First-principles data

When Zn2PbO4 [Fd-3m] is calculated with HSE12, the unit cell volume (Z = 8) is 673.9 Å³ and the volume per atom is 12.03 Å³.
When rhombohedral RhAgSe2 [R-3m, no. 166] is calculated with TM, the unit cell volume (hexagonal axes, Z = 3) is 227.3 Å³.